DFT results

r²SCAN+rVV10 run on orthorhombic AlIn₂Sb₃ (Imm2) finished: B0 = 50 GPa
r²SCAN run on hexagonal CuMg₃PdPtY₃ (P6̄) finished: B0 = 76 GPa
r²SCAN+rVV10 run on triclinic C₁₁H₆ClMnO₄S (P1̄) finished: B0 = 11 GPa
SevenNet-l3i5 (machine-learned potential) run on cubic Co₃Hf (Pm3̄m) finished: B0 = 177 GPa
r²SCAN+rVV10 run on monoclinic C₄H₂N₅O₆Rb (Pc) finished: B0 = 23 GPa
r²SCAN run on orthorhombic Al₂BaO₄ (Pnma) finished: B0 = 132 GPa
r²SCAN+rVV10 run on orthorhombic DyRbTe₃Zn (Cmcm) finished: B0 = 24 GPa
r²SCAN run on cubic CFe₃Mo₃ (Fd3̄m) finished: B0 = 228 GPa
r²SCAN run on CsCl-type MnRh finished: B0 = 174 GPa
r²SCAN+rVV10 run on triclinic Cd₃GeLi₂S₂SeTe₃ (P1) finished: B0 = 33 GPa
r²SCAN run on hexagonal CrPdS₂ (P6₃/mmc) finished: B0 = 88 GPa
HSE12 run on cubic AgHfZn₂ (F4̄3m) finished: B0 = 111 GPa
GGA-PBEsol run on inverse perovskite Ca₃OSn finished: B0 = 60 GPa
GGA-PBEsol run on orthorhombic As₃Nb₄ (Cmcm) finished: B0 = 181 GPa
r²SCAN+rVV10 run on trigonal N₄Y₃Zr₂ (P3̄m1) finished: B0 = 153 GPa
r²SCAN run on tetragonal Ga₁₂Nd₂Pd (P4/nbm) finished: B0 = 80 GPa
r²SCAN run on Ti2In5 (P4/mbm) finished: B0 = 80 GPa
r²SCAN run on rhombohedral Co₄Ge₂V (R3̄m) finished: B0 = 166 GPa
MACE-MPA-0 (machine-learned potential) run on monoclinic BaCaSe₃Zn (Cm) finished: B0 = 28 GPa
GGA-PBEsol run on Y3Pt (Pnma) finished: B0 = 60 GPa
r²SCAN run on hexagonal ordered PdIn₀.₅Ga₀.₅ (P6₃/mmc) finished: B0 = 128 GPa
GGA-PBEsol run on orthorhombic Mo₅Ta₃ (Fmmm) finished: B0 = 255 GPa
r²SCAN run on Ca2Ag3 (Cmce) finished: B0 = 49 GPa
CHGNet 0.3.0 (machine-learned potential) run on cubic CrO₄Sn (P2₁3) finished: B0 = 27 GPa
r²SCAN run on Sr3Mg7In4 (C2/m) finished: B0 = 36 GPa
r²SCAN run on orthorhombic Ba₃MgSi₂ (Ibam) finished: B0 = 26 GPa
r²SCAN run on rhombohedral Al₃Tb (R3̄m) finished: B0 = 81 GPa
r²SCAN run on tetragonal IrLa₂Pt₃Si₄ (P4̄m2) finished: B0 = 156 GPa
r²SCAN run on cubic ScW₄Zr (F4̄3m) finished: B0 = 207 GPa
r²SCAN+rVV10 run on orthorhombic Sb₃SeY₄ (Cmmm) finished: B0 = 69 GPa
r²SCAN run on rhombohedral BKS₂ (R3̄c) finished: B0 = 18 GPa
r²SCAN run on trigonal OZr₆ (P3̄1m) finished: B0 = 116 GPa